Simulation summary

* PbCd₂O₄ (space group Pbam): r2SCAN meta-GGA unit-cell volume 187.9 Å³, number of atoms in the cell 14
* HfTi₃B₈ (space group P6/mmm): PET-OMAD-S (machine-learned potential) unit cell volume 105.1 Å³, number of formula units Z 1, volume per atom 8.759 Å³